[r²SCAN+rVV10] amorphous Al55Si30La15 oxynitride with 26% N (remark: a learned potential made the glass): phonon heat capacity C_v(100 K) in the harmonic approximation = 0.201 J/g·K, phonon heat capacity C_v(150 K) in the harmonic approximation = 0.324 J/g·K, phonon heat capacity C_v(200 K) in the harmonic approximation = 0.431 J/g·K, phonon heat capacity C_v(250 K) in the harmonic approximation = 0.520 J/g·K, phonon heat capacity C_v(300 K) in the harmonic approximation = 0.592 J/g·K, phonon heat capacity C_v(400 K) in the harmonic approximation = 0.694 J/g·K
[r2SCAN] In7Sn3 (C2/m): unscreened intraband plasma energy = 6.05 eV, lowest bare plasma energy over all polarisations = 5.39 eV, lowest plasmon excitation energy = 11.79 eV, localised surface plasmon Q factor (−ε_1/ε_2) for 633 nm light = 1.4, solar energy absorption of an opaque layer = 17 %, visible transmittance T_vis at a film thickness of 10 nm = 15 %
[r²SCAN+rVV10 and r²SCAN] trigonal ordered CdTe0.8Se0.2 (P3m1): α_e = 0.353, polaronic binding energy of a conduction electron = 7.6 meV, electron-polaron mass m_pol = 0.12 m_0
[r²SCAN+rVV10] triclinic Sc2SbTe5 (P1): theoretical density = 5.63 g/cc, energy above the convex hull of competing phases = 49 meV per atom, E_coh = 3.86 eV/atom
[r2SCAN] monoclinic TmLaS3 (P2_1/m): elastic stiffness C44 = 47.3 GPa, elastic stiffness C55 = 30.7 GPa, elastic stiffness C66 = 38.8 GPa, elastic stiffness C15 = -5.3 GPa, elastic stiffness C25 = -4.1 GPa, elastic stiffness C35 = 1.9 GPa
[r2SCAN] tetragonal Sn4Pd3MgSr2 (P-4m2): hyperbolic window width = 0.00 eV, interband ε_2 averaged over 800–2500 nm = 29
[r2SCAN] monoclinic ZnZr4Sc (C2/c): interband ε_2 at 3 eV = 15, interband ε_2 at 5 eV = 6.7
[r2SCAN] orthorhombic Ni3LaB (Imma): R at λ = 450 nm = 51 %, R at λ = 550 nm = 59 %, R at λ = 633 nm = 62 %, R at λ = 650 nm = 62 %
[r2SCAN] monoclinic Tb2SmLi3S6 (C2/m): ΔH_f = -2.1 eV/atom
[r2SCAN] cubic AlMnCrV(111) slab (F-43m), top layer V, then Mn: WF = 3.5 eV
[r2SCAN] orthorhombic HfLiRbS3 (Cmcm), at 600 K: lattice contribution to the thermal conductivity along a within one grain of size 100 nm = 1.6 W/m-K, lattice contribution to the thermal conductivity along b within one grain of size 100 nm = 0.41 W/m-K, lattice thermal conductivity along the c axis within a single 100 nm grain = 1.4 W/m-K
[SevenNet-l3i5 (machine-learned potential)] orthorhombic AuScC2 (Amm2) (remark: doubtful: it relaxed to a cell whose proportions differ from the given one's by over 8%; without LO-TO splitting): maximum zone-center phonon frequency (no LO-TO splitting) = 1645 cm⁻¹
[r2SCAN] trigonal IrFe8Nb3 (P3m1), 193Ir Mössbauer resonance: isomer shift (IS) at the Ir site relative to Ir metal = 0.43 mm/s
[r2SCAN] cubic NiMg6O8 (Fm-3m), neutral Mg monovacancy, 30-atom cell: avg. 1NN radial relaxation around the defect (+ outward, − inward) = 0.081 angstrom, maximum atomic displacement in the host lattice = 0.090 angstrom
[r2SCAN] YSc4Al5 (P4/mmm): ΔH_f = -0.5 eV/atom
[WC] NbAg4 (R-3m): near-Fermi-level density of states (DOS, window half-width ≈ 0.2 eV) = 0.527 states/eV per atom